Computed values

crystal & space group & case & method & remark & net spin moment [μ_B/atom] \\
\hline
AgCoCl₃ & C2/c, No. 15 & - & r²SCAN+U+rVV10 & - & 0.00 \\
CsV₄Se₈O₂₄Cl & I4, No. 79 & - & r²SCAN+U & - & 0.11 \\
Na₂Hg₂CdS₄ & Pbcn, No. 60 & - & r²SCAN+rVV10 & - & 0.00 \\
BaPd2Si2 & P4/mmm & - & r²SCAN & - & 0.00 \\
Y₂VPt₃ & R-3m, No. 166 & - & HSE12s & - & 0.51 \\
BaIrSiO₆ & P312, No. 149 & - & vdW-DF-C09 & - & 0.14 \\
Ni4Ta2O9 & P-3c1 & - & r²SCAN+U & - & 0.00 \\
PrTeCl & P4/nmm & (100) surface, 4.4 Å film & PBEsol+SOC & - & 0.66 \\
TiMn₂Fe₅ & I4/mmm, No. 139 & - & PBEsol & doubtful & 0.57 \\
YBiIrO₅ & P-1, No. 2 & - & HSE06+D3 & - & 0.00 \\
GaTi₁₅O₃₂ & Cm, No. 8 & - & r²SCAN+U & the magnetic order is undecided & 0.02 \\
CrSbSe₄ & C2/m, No. 12 & - & r²SCAN+rVV10 & - & 0.00 \\
MnPtCo3Ni3 & Amm2 & +1.5% biaxial strain in the (010) plane & r²SCAN & - & 1.46 \\
LiOsF₆ & P312, No. 149 & - & BLYP & - & 0.38 \\
zinc-blende aluminium phosphide & - & - & r²SCAN+rVV10 & - & 0.00 \\
HgGaSbTe & R3m & - & r²SCAN+rVV10 & - & 0.00 \\
Zr₂FeCo₆ & C2/m, No. 12 & - & r²SCAN & - & 1.21 \\
Hg₄ZnSe₅ & R3m, No. 160 & - & r²SCAN & - & 0.00 \\
SbS₂ & Fd-3m, No. 227 & - & r²SCAN+rVV10 & - & 0.00 \\
IrCoAl2 & P4/mmm & - & rSCAN & - & 0.10 \\
CoNi₂Ga & P4/mmm, No. 123 & - & PBEsol & - & 0.47 \\
AgPb₄ & Ccce, No. 68 & - & r²SCAN & - & 0.00 \\
NaYAg₃Sc₃S₈ & R-3m, No. 166 & - & r²SCAN & - & 0.00 \\
FeGa2Al6 & P-62m & - & r²SCAN & - & 0.05 \\